Within SevenNet-0+D3(BJ) (machine-learned potential), WMoSe4 in P-6m2 is found to have a cell volume V of 120.7 Å³ and a number of atoms in the cell of 6.

Within PBEsol, ZrTaC2 in R-3m is found to have a cell volume V (hexagonal axes) of 140.9 Å³ and a number of formula units Z of 3.

FeCo2Ge2 in Pmma was studied in r2SCAN, where its cell volume V (Z = 2) equals 126.3 Å³.

Within r²SCAN+rVV10, NaBa2AgP2 in P-6m2 is found to have a cell volume V of 160.7 Å³, a number of atoms in the cell of 6 and a volume per atom of 26.79 Å³.

Within r2SCAN, Sr3Sc4O9 in R3 is found to have a cell volume V (hexagonal axes, Z = 3) of 656.6 Å³.

Within PET-OMat-S (machine-learned potential), Ru6In5P in Immm is found to have a cell volume V of 389.6 Å³ and a number of formula units Z of 2.

rock-salt TiN in Fm-3m was studied in LDA, where its cell volume V equals 72.61 Å³ and its number of atoms in the cell equals 8.

TiTaGe in I4/mmm was studied in PET-OMat-S (machine-learned potential), where its cell volume V equals 207.2 Å³ and its number of formula units Z equals 4.